DFT results

crystal  symmetry  theory  remark  result
beta-zinc pyrovanadate  -  DFT-r2SCAN  -  M_tot per f.u. 0.00 Bohr magnetons
barium dititanate (BaTi2O5)  Pnma  DFT-HSE06  -  net moment per formula unit 0.00 μB
Cd3O6Pu  P-1  r2SCAN+U  -  total magnetic moment 0.00 μB per formula unit
ErMgPd  P-62m  DFT-r2SCAN  4f moments left out  total magnetic moment 0.00 μB per formula unit
Pt3V  Pm-3m  DFT-r2SCAN  -  total magnetic moment 1.29 μB per formula unit
BBaFO3Zn  P-6  DFT-HSE06  -  total spin moment 0.00 μB/formula unit
Zn2GeSe4  I-42m  r2SCAN+rVV10  -  magnetic moment 0.00 μB/formula unit
IrMn3O  P-4m2  DFT-r2SCAN  -  magnetic moment 0.44 μB/formula unit